DFT-PBE gives V5MoSi2 (space group #132) a unit cell volume of 212.8 Å³ and a number of formula units Z of 2. DFT (LDA) gives MnFe3 (space group #65) a volume of the unit cell of 77.66 Å³ and a number of atoms in the cell of 8. DFT (r2SCAN) gives t-ZrO2 a unit cell volume of 67.80 Å³ and a number of formula units Z of 2. hybrid DFT (HSE06) predicts that Ra2HgWO6 (space group #225) has a volume of the conventional unit cell (40 atoms) of 619.6 Å³ and a volume per atom of 15.49 Å³. DFT-PBEsol predicts that Ir3NiCu2 (space group #99) has a cell volume (6 atoms) of 76.04 Å³ and a volume per atom of 12.67 Å³. hybrid DFT (HSE06) predicts that Mg2Zn3S4Se (space group #160) has a cell volume (hexagonal axes) of 650.8 Å³ and a number of atoms in the cell of 30. PET-MAD-S 1.6 (machine-learned potential) gives cubic SrZrO3 a unit cell volume (5 atoms) of 71.13 Å³. TPSS gives rock-salt VN a volume of the unit cell of 69.77 Å³ and a number of formula units Z of 4.